Calculated properties

Q: What does PBEsol give for MgPt₅Al₂ (I4/mmm)?
A: The cell volume is 234.6 Å³ and the number of formula units Z is 2.